Compound	Symmetry	Case	Theory	Result
cubic Sr4Bi3	I-43d	(1 1 0) surface plane, terminated by a half layer of Sr, with Bi beneath	r2SCAN+rVV10	Δz of surface Sr (positive away from the slab center) -0.41 Å
triclinic NbS3	-	(1 0 -2) surface plane, S-terminated, with a half layer of S, S, S, a half layer of Nb, S, S, S, a half layer of S and S beneath	r2SCAN+rVV10	Δz of surface S (positive away from the slab center) -0.20 Å
La3NiAlS7	P63	(11-20) surface, ending in half a plane of S over half a plane of Ni2Al2S2, half a plane of S and La	r2SCAN	Δz of surface S (positive away from the slab center) -0.62 Å
orthorhombic Ca2Zn3Si	Fmmm	(0 1 0) surface plane, terminated by a half layer of CaZn2, with CaZnSi beneath	r2SCAN	Δz of surface Ca (positive away from the slab center) -0.55 Å; Δz of surface Zn (positive away from the slab center) -0.12 Å
orthorhombic LaRu2B2	Fddd	(0 1 0) surface plane, B-terminated, with LaRu2 beneath	r2SCAN	Δz of surface B (positive away from the slab center) -0.32 Å
orthorhombic LaInO3	Pnma	(110) surface, ending in O (out of LaO) over half a plane of O, La (out of LaO) and O	r2SCAN	Δz of surface O (positive away from the slab center) -0.14 Å
tetragonal BaCoRhGe2	I-4m2	(0 0 1) surface plane, terminated by a half layer of Ba, with Ge beneath	r2SCAN	Δz of surface Ba (positive away from the slab center) -0.30 Å
triclinic Ca2(Se2O5)(SeO3)	P-1	(0 0 1) surface plane, O-terminated, with SeO beneath	r2SCAN	Δz of surface O (positive away from the slab center) -0.13 Å
CsCl-type HfRh	-	(1 1 1) surface plane, terminated by a half layer of Rh, with Hf beneath	r2SCAN	Δz of surface Rh (positive away from the slab center) -0.39 Å
sillenite Bi12TiO20	-	(3 1 0) surface plane, terminated by Bi (out of Bi2O3), with a half layer of O, 3 O, a half layer of O, O, BiO3 (out of Bi2O3) and Bi2O beneath	r2SCAN	Δz of surface Bi (positive away from the slab center) -0.12 Å
monoclinic Be2Ge2AsP3	C2	(1 0 0) surface plane, terminated by a half layer of P, with BeGe beneath	r2SCAN	Δz of surface P (positive away from the slab center) 0.01 Å
tetragonal Fe2NiPd	P4/mmm	(1 1 1) surface plane, Fe2NiPd-terminated, with Fe2NiPd beneath	r2SCAN	Δz of surface Fe (positive away from the slab center) -0.03 Å; Δz of surface Ni (positive away from the slab center) -0.11 Å; Δz of surface Pd (positive away from the slab center) 0.02 Å